- KCdSb (P4/nmm, No. 129): r²SCAN+rVV10 bulk modulus 27 GPa
- TaPd2P2 (P-3m1, No. 164): SevenNet-0 (machine-learned potential) bulk modulus 189 GPa
- La4Mg3Ga (P4/mmm, No. 123): r2SCAN bulk modulus 37 GPa
- Y2Sc3Si4 (P21/c, No. 14): r2SCAN bulk modulus 93 GPa
- Sr2ErMoO6 (P21/c, No. 14): r²SCAN+U bulk modulus 149 GPa
- SrCO3 (Imm2): PBEsol bulk modulus 63 GPa [experimental value: SrCO3 (strontianite (aragonite type), Pnma): bulk modulus = 59 GPa (single crystal, 298 K, adiabatic, aggregate from single-crystal stiffnesses, Brillouin spectroscopy)]
- Ba3Rh6Zn2Cd (C2/m, No. 12): PET-OMat-S (machine-learned potential) bulk modulus 61 GPa
- PdAu6Al (Amm2, No. 38): r2SCAN bulk modulus 152 GPa
- Fe2Rh3Zn (P4/mmm, No. 123): r2SCAN bulk modulus 210 GPa
- MnTi2S4 (C2/m): r2SCAN bulk modulus 70 GPa
- Zr7NbN8 (Fm-3m): r2SCAN bulk modulus 269 GPa
- La3ZnN (Pnma, No. 62): r²SCAN+rVV10 bulk modulus 66 GPa
- RhAg3Pd2 (P4/mmm, No. 123): MACE-MPA-0 (machine-learned potential) bulk modulus 113 GPa
- Ta4NiRh (I422, No. 97): r2SCAN bulk modulus 236 GPa
- Re14RuOs (Amm2): r2SCAN bulk modulus 389 GPa
- LaFe2AsN (Cmcm, No. 63): PBEsol bulk modulus 170 GPa
- Co5B16 (Pmma, No. 51): r2SCAN bulk modulus 275 GPa
- Pt2CdGa2 (P-3m1, No. 164): HSE06 bulk modulus 135 GPa
- Sb2O2(CO3) (Cm, No. 8): r²SCAN+rVV10 bulk modulus 33 GPa
- Cu2ZrTeSeS (C2/m): r2SCAN bulk modulus 44 GPa
- Sn2PbSi (C2/m, No. 12): MACE-MPA-0 (machine-learned potential) bulk modulus 37 GPa
- ZrZn2Ge2 (Cmcm): r2SCAN bulk modulus 109 GPa
- Ti8NiZn3 (P4/mmm, No. 123): r2SCAN bulk modulus 128 GPa
- YScRu4 (F-43m, No. 216): r2SCAN bulk modulus 181 GPa